DFT results

DFT-LDA gives tetragonal InScN2 [P4/mmm] a unit-cell volume of 46.60 Å³ and a number of formula units Z of 1.
HSE predicts that Ir4Ni [R-3m] has a unit-cell volume (hexagonal axes) of 201.0 Å³, a number of formula units Z of 3 and a volume per atom of 13.40 Å³.
r2SCANh predicts that 3C-SiC [F-43m] has a unit-cell volume of 82.24 Å³, a number of formula units Z of 4 and a volume per atom of 10.28 Å³.
r2SCAN+SOC gives Sc2TiRh3 [P4/mmm] a unit-cell volume of 95.95 Å³, a number of formula units Z of 1 and a volume per atom of 15.99 Å³.
GGA-PBEsol predicts that orthorhombic Rb3CsGe2Cl6Br2 [Amm2] has a unit-cell volume of 906.2 Å³ and a number of formula units Z of 2.
HSE predicts that rhombohedral InAsF6 [R-3m] has a unit-cell volume (hexagonal axes) of 405.6 Å³, a number of atoms in the cell of 24 and a volume per atom of 16.90 Å³.
r2SCAN+U gives rhombohedral Mn7F16 [R-3] a unit-cell volume (hexagonal axes, 69 atoms) of 941.2 Å³.
SevenNet-l3i5 (machine-learned potential) gives GaAl3P3Bi [Cm] a unit-cell volume of 373.8 Å³ and a number of atoms in the cell of 16.
BEEF-vdW gives rock salt RbI [Fm-3m] a unit-cell volume (8 atoms) of 432.6 Å³.
LDA+U gives tetragonal Zr2PbBaO6 [P4/mmm] a unit-cell volume of 141.6 Å³, a number of formula units Z of 1 and a volume per atom of 14.16 Å³.
DFT-LDA predicts that La6In2GaGe [F222] has a unit-cell volume (40 atoms) of 1137 Å³.
r²SCAN predicts that trigonal SnGe4Si7 [P3m1] has a unit-cell volume of 264.4 Å³ and a number of formula units Z of 1.
r2SCANh predicts that monoclinic TaBiBa2O6 has a unit-cell volume (20 atoms) of 313.4 Å³.
GGA-PBE predicts that Dy3NiSi2 [Pnma] has a unit-cell volume (Z = 4) of 521.8 Å³.
r2SCAN-L gives RuPt [Pm-3m] a unit-cell volume of 30.15 Å³ and a number of formula units Z of 1.
r2SCAN+rVV10 predicts that rhombohedral SrK2GeCl6 [R3] has a unit-cell volume (hexagonal axes, Z = 3) of 897.6 Å³.
r²SCAN predicts that AgCuSiTe3 [Cc] has a unit-cell volume of 673.0 Å³, a number of formula units Z of 4 and a volume per atom of 28.04 Å³.
GGA-PBEsol gives CuAu3 [Pm-3m] a unit-cell volume (4 atoms) of 62.74 Å³ and a volume per atom of 15.68 Å³.
DFT-LDA predicts that cubic FeMn2As [F-43m] has a unit-cell volume (Z = 4) of 174.5 Å³.
WC gives orthorhombic ordered Mg0.5Cd0.5Te [Amm2] a unit-cell volume of 540.3 Å³ and a number of atoms in the cell of 16.
revTPSS gives rhombohedral AlInGa3N5 [R3m] a unit-cell volume (hexagonal axes) of 297.2 Å³ and a number of formula units Z of 3.
r2SCAN+rVV10 predicts that CoBr2 [P-3m1] has a unit-cell volume (3 atoms) of 73.07 Å³.
HSE predicts that h-MnYO3 [P63cm] has a unit-cell volume (30 atoms) of 369.9 Å³ and a volume per atom of 12.33 Å³.
r²SCAN gives RuOs2P12 [P-1] a unit-cell volume (Z = 1) of 234.2 Å³.